Compound & Space group & Functional & Unit cell volume [Å³] & Number of formula units Z & Volume per atom [Å³] \\
\hline
Rb$_{2}$KCrF$_{6}$ & I4/m & r2SCAN+U & 1673 & 10 & 16.73 \\